{"formula": "Sc3TiBi2P2", "sg": "P3m1", "xc": "DFT-HSE06", "density of states within about 0.2 eV of the Fermi level [states/eV per atom]": 0.577}
{"formula": "CuMoNbTi", "sg": "F4̄3m, No. 216", "case": "-1% biaxial strain in the (001) plane", "xc": "optB88-vdW", "density of states within about 0.2 eV of the Fermi level [states/eV per atom]": 0.982, "mean Fermi velocity [10⁵ m/s]": 3.381, "energy relative to the unstrained cell [meV/atom]": 1.401, "mean in-plane stress, positive in tension [GPa]": -1.425}
{"formula": "MgPdF4", "case": "(010) film, about 13 Å thick ({110} on the underlying tetragonal axes), with Cl for the outermost F", "xc": "DFT-r2SCAN", "density of states within about 0.2 eV of the Fermi level [states/eV per atom]": 0.616}
{"formula": "In₃Au₃Ni₃Ag", "sg": "P3m1, No. 156", "xc": "DFT-PBEsol", "density of states within about 0.2 eV of the Fermi level [states/eV per atom]": 0.471}
{"formula": "ScPd5Sb", "sg": "P4/mmm", "xc": "AM05", "density of states within about 0.2 eV of the Fermi level [states/eV per atom]": 0.208}
{"formula": "In₃Ti", "sg": "I4/mmm, No. 139", "xc": "WC", "density of states within about 0.2 eV of the Fermi level [states/eV per atom]": 0.517, "mean Fermi velocity [10⁵ m/s]": 4.393}
{"formula": "HgCuAs", "sg": "P6₃mc, No. 186", "xc": "DFT-HSE06", "remark": "doubtful: it relaxed to a cell whose proportions differ from the given one's by over 8%", "density of states within about 0.2 eV of the Fermi level [states/eV per atom]": 0.181}
{"formula": "ordered AlSb₀.₅As₀.₅", "sg": "P4/mmm, No. 123", "xc": "TM", "density of states within about 0.2 eV of the Fermi level [states/eV per atom]": 0.504, "mean Fermi velocity [10⁵ m/s]": 6.196}
{"formula": "Zr₇Hf₂ (101̄0) surface", "sg": "P6̄2m, No. 189", "case": "22.4 Å film", "xc": "DFT-HSE06", "density of states within about 0.2 eV of the Fermi level [states/eV per atom]": 0.928}
{"formula": "In₂Ni₄Sr (1 0 1) surface", "sg": "I4/mcm, No. 140", "case": "8.3 Å film", "xc": "DFT-PBEsol", "density of states within about 0.2 eV of the Fermi level [states/eV per atom]": 0.847}
{"formula": "RhNi3Si2", "sg": "Pmc21", "case": "(010) surface, 13.8 Å film", "xc": "optPBE-vdW", "density of states within about 0.2 eV of the Fermi level [states/eV per atom]": 0.320}
{"formula": "α-tantalum hemicarbide", "case": "-4.5% biaxial strain in the (10-10) plane", "xc": "v2-sregTM", "density of states within about 0.2 eV of the Fermi level [states/eV per atom]": 0.224}
{"formula": "Ca5ZnIn4", "case": "(110) film, about 8 Å thick, with Cd for the outermost In", "xc": "DFT-PBEsol", "remark": "doubtful", "density of states within about 0.2 eV of the Fermi level [states/eV per atom]": 0.721}
{"formula": "Rh₂Sc₇Se₂ (0 1 0) surface", "sg": "Imm2, No. 44", "case": "21.0 Å film", "xc": "vdW-DF3-opt2", "density of states within about 0.2 eV of the Fermi level [states/eV per atom]": 0.936}
{"formula": "Ti2CuAl2", "sg": "R3m", "case": "+2% uniaxial strain along [0001], other dimensions held", "xc": "DFT-PBEsol", "density of states within about 0.2 eV of the Fermi level [states/eV per atom]": 0.852, "energy relative to the unstrained cell [meV/atom]": 4.442, "uniaxial stress, positive in tension [GPa]": 4.529}
{"formula": "ZnNiRuHf", "sg": "Pmmm, No. 47", "xc": "DFT (LDA)", "density of states within about 0.2 eV of the Fermi level [states/eV per atom]": 0.185, "mean Fermi velocity [10⁵ m/s]": 4.674}
{"formula": "SnCuSeS₂", "sg": "C2/m, No. 12", "case": "on the lattice of PdSnSeS2", "xc": "rVV10", "density of states within about 0.2 eV of the Fermi level [states/eV per atom]": 0.462}
{"formula": "AlPd₃", "sg": "Pm3̄m, No. 221", "xc": "DFT (LDA)", "density of states within about 0.2 eV of the Fermi level [states/eV per atom]": 0.785, "mean Fermi velocity [10⁵ m/s]": 3.617}
{"formula": "InAuSb₂", "sg": "Pmm2, No. 25", "xc": "DFT (LDA)", "density of states within about 0.2 eV of the Fermi level [states/eV per atom]": 0.457, "mean Fermi velocity [10⁵ m/s]": 8.341}
{"formula": "Nb₃ZrC₃", "sg": "R3m, No. 160", "xc": "optB86b-vdW", "remark": "doubtful: the average over energy may be far from the value at the Fermi level itself, and can even change the other way", "density of states within about 0.2 eV of the Fermi level [states/eV per atom]": 0.660}
{"formula": "Hf3TaNi2", "sg": "Fmm2", "case": "(110) surface, 6.6 Å film", "xc": "BEEF-vdW", "density of states within about 0.2 eV of the Fermi level [states/eV per atom]": 1.085}
{"formula": "Ti₂Zr₃Zn", "sg": "P4/mmm, No. 123", "xc": "DFT-r2SCAN", "density of states within about 0.2 eV of the Fermi level [states/eV per atom]": 1.326, "Drude plasma energy (mean over directions) [eV]": 3.707, "Drude plasma energy (in the basal plane) [eV]": 4.080, "Drude plasma energy (along c) [eV]": 2.816, "resistivity times mean free path, ρλ (mean over directions) [10⁻¹⁶ Ω m²]": 10.41, "resistivity times mean free path, ρλ (in the basal plane) [10⁻¹⁶ Ω m²]": 8.625}
{"formula": "Ga₂CuPdBa", "sg": "P4/nmm, No. 129", "xc": "r2SCAN+SOC", "density of states within about 0.2 eV of the Fermi level [states/eV per atom]": 0.449}
{"formula": "RuWV₄", "sg": "Cmmm, No. 65", "case": "-1% biaxial strain in the (001) plane", "xc": "DFT-r2SCAN", "density of states within about 0.2 eV of the Fermi level [states/eV per atom]": 0.476, "energy relative to the unstrained cell [meV/atom]": 3.349, "mean in-plane stress, positive in tension [GPa]": -4.094}
{"formula": "ZnCuTi₄", "sg": "P4/mmm, No. 123", "xc": "r2SCAN+SOC", "density of states within about 0.2 eV of the Fermi level [states/eV per atom]": 0.745}
{"formula": "ScRhCuAu", "sg": "Pmmm", "xc": "r2SCAN-L", "density of states within about 0.2 eV of the Fermi level [states/eV per atom]": 0.143}
{"formula": "PbSi₃CGe₃", "sg": "Amm2, No. 38", "case": "+2.25% biaxial strain in the (010) plane", "xc": "HSE12s", "density of states within about 0.2 eV of the Fermi level [states/eV per atom]": 0.222, "energy relative to the unstrained cell [meV/atom]": 6.573, "mean in-plane stress, positive in tension [GPa]": 2.450}
{"formula": "Re₅V₃", "sg": "P4/mmm, No. 123", "xc": "OFR2", "density of states within about 0.2 eV of the Fermi level [states/eV per atom]": 0.752}
{"formula": "RhW", "sg": "P4/mmm, No. 123", "xc": "PBEsol+SOC", "density of states within about 0.2 eV of the Fermi level [states/eV per atom]": 0.502}
{"formula": "RhCaP", "sg": "I4₁md, No. 109", "xc": "TM", "density of states within about 0.2 eV of the Fermi level [states/eV per atom]": 0.458}
{"formula": "Al₂Ru₃Ta", "sg": "Cmmm, No. 65", "xc": "r2SCAN+SOC", "density of states within about 0.2 eV of the Fermi level [states/eV per atom]": 0.310}
{"formula": "CoCaAs₂", "sg": "P4/nmm, No. 129", "case": "at 6 GPa", "xc": "BEEF-vdW", "density of states within about 0.2 eV of the Fermi level [states/eV per atom]": 0.787}